First-principles data

Formula & Space group & Case & Functional & Remark & Result \\
\hline
YCu$_2$P$_2$ & #164 & - & r²SCAN & - & computed band gap 0.00 eV \\
Ge$_2$Te$_3$ & #164 & (10$\bar{1}$1) facet & r2SCAN+rVV10 & - & surface energy 0.42 J/m2 \\
Mn$_2$Cr$_3$GaS$_8$ & #166 & Cu atom occupying a Mn lattice site, 1 in 4 & r²SCAN & doubtful: the moment doesn't fit the electron count, so bands are partly filled on this k-mesh & computed widest gap near the Fermi level 0.736 eV; computed gap between filled and empty levels 0.000 eV \\
tetragonal barium metaplumbate & - & +2% biaxial strain in the (100) plane & PBE0 & - & energy relative to the unstrained cell 7.885 meV/atom; mean in-plane stress, positive in tension 3.858 GPa \\
Mg$_2$In & #189 & - & r²SCAN & - & bulk modulus 46 GPa \\
Xe (111) (Fm$\bar{3}$m) with a Sb$_2$Te$_3$ (0001) (R$\bar{3}$m) overlayer & - & - & r2SCAN+rVV10 & - & work of separation 0.17 J/m²; shortest distance across 4.38 Å; interface dipole 0.13 eV \\
Sc$_2$Rh$_4$Pt$_2$B & #139 & - & r²SCAN & - & interband ε2 (3 eV) 19; interband ε2 (5 eV) 8.9 \\
silver bismuth tungstate & #12 & hole-type charge carriers & r2SCAN with spin–orbit coupling & The holes are so heavy that they may hop rather than move in bands, which the calculation assumes & Seebeck coefficient at 900 K (doping 1e+18 per cm³) 802 μV/K; Seebeck coefficient at 900 K (doping 1e+19 per cm³) 604 μV/K; Seebeck coefficient at 900 K (doping 1e+20 per cm³) 406 μV/K; Seebeck coefficient at 900 K (doping 1e+21 per cm³) 207 μV/K \\